DFT results

r2SCAN run on Cr₃MoPd₁₂ (P4/mmm) finished: unit cell volume = 237.3 Å³, number of atoms in the cell = 16
r2SCAN run on AlB₂MnRu₄ (P6̄m2) finished: unit cell volume = 96.24 Å³, number of formula units Z = 1
LDA run on IrMo₃Ta₄ (Pmmm) finished: volume of the conventional unit cell (8 atoms) = 127.6 Å³
LAK run on Ag3AuS2 (R-3m) finished: volume of the conventional unit cell (hexagonal axes, 18 atoms) = 489.3 Å³
r2SCAN run on KLuSe₂ (R3̄m) finished: unit cell volume (hexagonal axes) = 334.3 Å³, number of atoms in the cell = 12
PBEsol run on MgCdTe2 (P3m1) finished: volume of the unit cell = 406.0 Å³, number of formula units Z = 3
SevenNet-0 (machine-learned potential) run on YRe2SiC (Cmcm) finished: unit cell volume = 315.1 Å³, number of atoms in the cell = 20, volume per atom = 15.75 Å³
PET-MAD-S 1.6 (machine-learned potential) run on Pt₅W (R32) finished: unit cell volume (hexagonal axes, Z = 3) = 276.0 Å³, volume per atom = 15.33 Å³